First-principles data

With r²SCAN, we obtain for Th<sub>4</sub>P<sub>3</sub>S (#166) a plasma frequency ω<sub>p</sub> of 4.87 eV, an rms electron group velocity at E<sub>F</sub> of 6.52 ×10⁵ m/s, a ρ<sub>0</sub> × λ of 14.6 ×10⁻¹⁶ Ω m², a plasma frequency along the direction where it is lowest of 4.85 eV, a maximum plasma energy ħω_p of 4.92 eV and a product of resistivity and electron mean free path along the most favourable axis of 14.6 ×10⁻¹⁶ Ω m².